Computed values

compound  space group  method  result
Y3BiP2  P-3m1  r2SCAN+rVV10  band centre from the Fermi level (filled shells, P 3p) -2.79 eV
HfZrCSb  P-3m1  r²SCAN  band centre from the Fermi level (filled shells, Sb 5s) -9.95 eV; electrons per atom (filled shells, Sb 5p) 3.5; band centre from the Fermi level (filled shells, Sb 5p) -3.44 eV